Compound  Space group  Method  Remark  Result
CaLaS2  #123  TM  -  unit cell volume 96.44 Å³; number of formula units Z 1
L12 LuGa3  -  MACE-MPA-0 (machine-learned potential)  -  volume of the unit cell 74.56 Å³; number of formula units Z 1
Zr2Cu2SnSiP2  #115  GGA-PBEsol  -  conventional cell volume 127.1 Å³; number of formula units Z 1
Ta6Mo5Fe  #71  r2SCAN meta-GGA  -  volume of the conventional unit cell (24 atoms) 391.0 Å³
YNbO4  I-4m2  PET-MAD-S 1.6+D3(BJ) (machine-learned potential)  -  cell volume V (12 atoms) 175.3 Å³
Rh4Cu  #87  r2SCAN meta-GGA  -  conventional cell volume 133.5 Å³; number of atoms in the cell 10
luzonite AlGa3As4  -  PBEsol+D3(BJ)  -  cell volume V 180.5 Å³; number of formula units Z 1
Pt3Cu2  #166  GGA-PBEsol  -  cell volume V (hexagonal axes, Z = 3) 206.5 Å³; volume per atom 13.76 Å³
Ca2Co3Ag  R-3m  DFT-LDA  -  unit cell volume (hexagonal axes) 278.7 Å³; number of atoms in the cell 18
Pb3(AsO4)2  R-3m  r2SCAN meta-GGA  -  unit cell volume (hexagonal axes, Z = 3) 565.5 Å³
Fe8Sn  #139  PET-OMat-S (machine-learned potential)  -  cell volume V 217.1 Å³; number of atoms in the cell 18
C4H7N3S2  P21/c  rVV10  doubtful: the cells may differ in a second way, such as a distortion that only some of them made, so their differences needn't come from the stated change  conventional cell volume 686.5 Å³; number of formula units Z 4
Sc2TiS4Cl2  #139  PET-OMat-S (machine-learned potential)  -  conventional cell volume (18 atoms) 519.7 Å³; volume per atom 28.87 Å³
OsPt5  #65  SOGGA11  -  conventional cell volume 179.9 Å³; number of atoms in the cell 12; volume per atom 14.99 Å³
PbSi5C6  #156  GGA-PBEsol  -  unit cell volume (Z = 1) 137.9 Å³
Ti4NbW3Cu4  #2  HSE12s  -  conventional cell volume (Z = 2) 357.2 Å³
L12 TiPd3  -  DFT-LDA  -  unit cell volume 56.48 Å³; number of formula units Z 1
MnNbP2  #164  PET-OMat-S (machine-learned potential)  -  unit-cell volume (4 atoms) 58.89 Å³; volume per atom 14.72 Å³
PbScO2F  #11  HSE06 hybrid DFT  -  unit cell volume (Z = 2) 161.0 Å³
LaLu2Y2S5  #139  r2SCAN meta-GGA  -  unit cell volume (Z = 2) 427.0 Å³; volume per atom 21.35 Å³
Zr2CuAs2  #194  HSE06 hybrid DFT  -  unit cell volume (Z = 2) 178.1 Å³; volume per atom 17.81 Å³
Sc2SnN3  #164  PET-OMAD-S (machine-learned potential)  -  unit cell volume (Z = 1) 69.61 Å³
BiN2F5  Immm  rVV10  -  unit-cell volume (Z = 2) 282.6 Å³
Mo3Co3Ge2Si2  #6  r2SCAN+rVV10  -  conventional cell volume (Z = 1) 138.0 Å³